Calculated properties

β-tungsten monocarbide
functional: r2SCAN+SOC
volume of the conventional unit cell: 83.13 Å³
number of formula units Z: 4
volume per atom: 10.39 Å³

Bi<sub>3</sub>PbSc<sub>3</sub>Th [R3m, #160]
functional: PBEsol
unit cell volume (hexagonal axes): 668.9 Å³
number of atoms in the cell: 24

HgCdSeTe [P3m1, #156]
functional: Stillinger-Weber (force field)
volume of the unit cell (4 atoms): 122.7 Å³

CuW<sub>3</sub> [Immm, #71]
functional: PBEsol
cell volume V (Z = 2): 118.7 Å³

ThBa2PoO6 [R-3, #148]
functional: r2SCAN
volume of the unit cell (hexagonal axes, 30 atoms): 530.1 Å³
volume per atom: 17.67 Å³

Al<sub>3</sub>In<sub>2</sub>Sb<sub>5</sub> [I-4m2, #119]
functional: r2SCAN+rVV10
unit cell volume: 625.2 Å³
number of formula units Z: 2

strontium magnesium tetrafluoride [P2<sub>1</sub>, #4]
functional: r2SCAN
volume of the unit cell (Z = 12): 947.5 Å³
volume per atom: 13.16 Å³

MoV [Imma, #74]
functional: r2SCAN
volume of the conventional unit cell (Z = 4): 114.9 Å³
volume per atom: 14.36 Å³

MoTa<sub>7</sub> [Cmmm, #65]
functional: HSE06
conventional cell volume (16 atoms): 283.6 Å³

PbCdSn2Sb4 [I-4]
functional: LDA
volume of the conventional unit cell (Z = 2): 579.2 Å³

ordered Mg<sub>0.5</sub>Cd<sub>0.5</sub>Te [Cm, #8]
functional: PBE
unit cell volume: 1132 Å³
number of atoms in the cell: 32

BiBaSe<sub>3</sub> [C2/m, #12]
functional: HSE06
volume of the unit cell (20 atoms): 702.8 Å³